| compound | symmetry | method | elastic constant C<sub>11</sub> [GPa] | elastic constant C<sub>12</sub> [GPa] | elastic constant C<sub>13</sub> [GPa] | elastic constant C<sub>22</sub> [GPa] | elastic constant C<sub>23</sub> [GPa] | elastic constant C<sub>33</sub> [GPa] |
|---|---|---|---|---|---|---|---|---|
| AgGaIBr<sub>3</sub> | No. 1 | r2SCAN+rVV10 | 17.0 | 8.7 | 12.6 | 16.1 | 11.6 | 18.7 |